Simulation summary

DFT-r2SCAN gives Pd5Fe3 (P4/mmm) a convex hull distance ΔE_hull of 3 meV/atom, a cohesive energy per atom of 4.46 eV/atom, a D(E_F) of 0.59 per eV per atom, a Sommerfeld constant without mass enhancement of 11.04 mJ/(mol K²) and a mass per unit volume of 10.35 g/cm^3.